DFT results

Compound; Symmetry; Functional; ΔE_ads of S (HSE06-D4) [eV]
Sn4Te3Se(10-1) slab; P2/c, No. 13; the study of adsorption in HSE06+D4 (starting from r2SCAN+rVV10's structures); 0.65